Simulation summary

Au2In3Sn (R3m)
functional: PET-OMAD-S (machine-learned potential)
unit-cell volume (hexagonal axes): 425.4 Å³
number of atoms in the cell: 18
volume per atom: 23.63 Å³

Mg3ZnSTe3 (R3m, rhombohedral)
functional: r2SCAN+D3(BJ)-ATM
unit-cell volume (hexagonal axes): 697.5 Å³
number of atoms in the cell: 24

PtPdGeSi (Pmc21, orthorhombic)
functional: PET-MAD-S 1.6 (machine-learned potential)
unit-cell volume (Z = 2): 125.0 Å³

BaB2C2 (I4/mcm, tetragonal)
functional: PET-OMAD-S (machine-learned potential)
unit-cell volume (Z = 4): 259.7 Å³